DFT results

We ran r2SCAN with HSE06 band edges on a Zn vacancy in ilmenite ZnSnO3 and found that its emission width at 300 K (electron capture at charge -1) is 0.63 eV. We ran r2SCAN on La3Bi6SbAs2 in C2/m, no. 12 and found that its volume is 29.2 Å³/atom. When TlCuRhCl6 in C2, no. 5 is calculated with r2SCAN+rVV10, the site moments (Cu) is 0.58 μB and the site moments (Rh) is 0.03 μB. We ran r2SCAN on AcAmZr2O7 in Imma, no. 74 and found that its energy above hull is 4 meV/atom, its cohesive energy is 7.02 eV/atom, its density is 7.97 g/cm³ and its formation energy with spin-orbit coupling is -3.662 eV/atom. When Hf2Co5B4 in Fmmm, no. 69 is calculated with r2SCAN, the quadrupole coupling size (B) is 1.04 MHz and the highest NQR line (B) is 0.574 MHz. We ran r2SCAN on Ca2LaAlO in P4/mmm, no. 123 and found that its bulk modulus is 61 GPa. We ran r2SCAN+rVV10 on Ba3CeMgS6 in R-3c, no. 167 and found that its electron density of states mass is 36 m_e, its effective density of conduction states at 300 K is 5.5e+21 per cm³, its distance to the next conduction band is 0.00 eV, its hole mass is 1.9 m_e, its hole density of states mass is 5.9 m_e and its effective density of valence states at 300 K is 3.6e+20 per cm³. We ran r2SCAN+U on AgMn2PaO6 in R3, no. 146 and found that its electron mass (in the ab plane) is 2.2 m_e and its electron mass (along c) is 1.8 m_e. When hole transport in La2Al4O9 in Pbam, no. 55 is calculated with HSE06+SOC (remark: The holes are so heavy that they may hop rather than move in bands, which the calculation assumes), the Seebeck coefficient at 600 K (doping 1e+18 per cm³) is 816 μV/K, the Seebeck coefficient at 600 K (doping 1e+19 per cm³) is 618 μV/K, the Seebeck coefficient at 600 K (doping 1e+20 per cm³) is 420 μV/K and the Seebeck coefficient at 600 K (doping 1e+21 per cm³) is 221 μV/K. We ran HSE06+SOC on n-type conduction in ZnVAsO6 in P-31c, no. 163 and found that its highest power factor over relaxation time (300 K) is 8.0 ×10¹⁰ W/(m K² s), its highest power factor over relaxation time (600 K) is 30 ×10¹⁰ W/(m K² s) and its highest power factor over relaxation time (900 K) is 44 ×10¹⁰ W/(m K² s). We ran r2SCAN on Ti2NiIr2CuAl2 in P-4m2, no. 115 and found that its nearest neighbours (Ir–Al) is 2.61 Å, its nearest neighbours (Ni–Al) is 2.61 Å, its nearest neighbours (Ti–Ir) is 2.61 Å, its nearest neighbours (Ti–Ni) is 2.61 Å and its nearest neighbours (Cu–Al) is 2.62 Å. We ran r2SCAN+rVV10 with HSE06 band edges on rhombohedral PdCoO2 (0001)/tetragonal SnO2 (101) (remark: this method failed a lab check: a barrier's change between two metals on one substrate) and found that its electron barrier is 0.655 eV and its hole barrier is 2.20 eV. When Sc8FeGa3 in P63mc, no. 186 is calculated with r2SCAN, the elastic constant (C11) is 129 GPa, the elastic constant (C12) is 55.8 GPa, the elastic constant (C13) is 44.0 GPa, the elastic constant (C33) is 96.8 GPa and the elastic constant (C44) is 50.3 GPa. We ran r2SCAN+rVV10 on cubic TaC (100) on CsCl-type TbZn (100) and found that its work of separation is 2.74 J/m², its shortest distance across is 2.50 Å and its contact potential is 0.47 eV. We ran r2SCAN on GeSb2Te4 in Pnma, no. 62 and found that its formation energy is -0.07 eV/atom. In the lab, GeSb2Te4 (layered tetradymite-like, R-3m) shows a formation enthalpy of -79.14 kJ/mol (298 K, silver-saturated, extrapolated from 455-505 K, EMF of galvanic cells). We ran PBEsol on the Fe5AlS8 (1 0 0) surface in F-43m, no. 216 (spin-restricted) and found that its surface energy is 0.68 J/m2. When ZrPdAuAl in P63mc is calculated with r2SCAN, the resistivity times mean free path along worst axis is 21.5 ×10⁻¹⁶ Ω m². When a neutral Mg vacancy in MgHf3N4 in Pm-3m (32-atom cell) is calculated with r2SCAN (remark: doubtful), the density of states within about 0.4 eV of the Fermi level is 0.123 states/eV per atom. When La2Ir4Ga3Ge in P-4m2, no. 115 is calculated with r2SCAN, the states at the Fermi level is 0.53 per eV per atom. We ran r2SCAN on CaSn in Cmcm, no. 63 and found that its plasma energy (a) is 3.1 eV, its plasma energy (b) is 2.3 eV and its plasma energy (c) is 3.2 eV. We ran r2SCAN+rVV10 on TlAlI4 in P21/c, no. 14 and found that its field gradient Vzz (Tl) is -3.11 ×10²¹ V/m², its field gradient's asymmetry (Tl) is 0.84, its field gradient Vzz (Al) is -0.24 ×10²¹ V/m², its field gradient's asymmetry (Al) is 0.67, its quadrupole coupling size (Al) is 0.836 MHz and its highest NQR line (Al) is 0.234 MHz. When amorphous Si47B25Zn16La12 oxide is calculated with r2SCAN+rVV10 (remark: a learned potential made the glass), the harmonic heat capacity (100 K) is 0.250 J/(g K), the harmonic heat capacity (150 K) is 0.363 J/(g K), the harmonic heat capacity (200 K) is 0.456 J/(g K), the harmonic heat capacity (250 K) is 0.532 J/(g K), the harmonic heat capacity (300 K) is 0.596 J/(g K) and the harmonic heat capacity (400 K) is 0.693 J/(g K). When RbKBeI4 in P21/m, no. 11 is calculated with HSE06, the calculated least direct gap is 4.95 eV, the calculated band gap with spin-orbit coupling is 4.67 eV and the calculated least direct gap with spin-orbit coupling is 4.67 eV. We ran r2SCAN on MoFeGe in F-43m, no. 216 (300 K) and found that its cubic forces at classical thermal displacements percent of harmonic is 11, its four phonon percent of heat carrying phonons scattering is 3 and its tunnelling percent of conductivity is 0.00.